Formula	Symmetry	Functional	Energy of mixing from RbCuO2 and RbAuO2 in the Cmcm structure [meV/atom]
Rb2CuAuO4	Amm2	r2SCAN	11.84